Within DFT-PBEsol, VAu₂ in No. 63 is found to have an energy of formation of -0.04 eV per atom.